compound	symmetry	method	remark	magnetic moment [μB/formula unit]
VPt₅ intermetallic	Cmmm, No. 65	rev-vdW-DF2	other calculations of this phase find no net moment	0.67
FeCo₆ intermetallic	I4/mmm, No. 139	r2SCAN meta-GGA	-	14.3
Ni₃Ga₂As (nickel gallium arsenide)	Pmn2₁, No. 31	r2SCAN meta-GGA	-	0.00
Fe3Ge	P63/mmc	r2SCAN meta-GGA	-	7.73
RbFe₂AuI₈ (rubidium iron gold iodide)	C2/m, No. 12	r2SCAN+U+rVV10	-	0.00
Ag₂CoF₆ (silver cobalt fluoride)	P4₂/mnm, No. 136	r2SCAN meta-GGA	-	0.00
Sr₃Fe₂ScO₉ (strontium iron scandium oxide)	P3̄m1, No. 164	r2SCAN+U	-	7.01
V₃S₄ (vanadium sulfide)	C2/m, No. 12	DFT (PBE)	-	0.00
Ca₆NiBi₂ intermetallic	P6̄2m, No. 189	r2SCAN+rVV10	-	0.00
Mg₂S₂O₄	P2₁/c, No. 14	r2SCAN+rVV10	-	0.00
Be4ThN4	I4/mcm	SCAN	-	0.00
Rb₂Cu₂Cl₅ (rubidium copper chloride)	Ima2, No. 46	r2SCAN+U+rVV10	-	0.65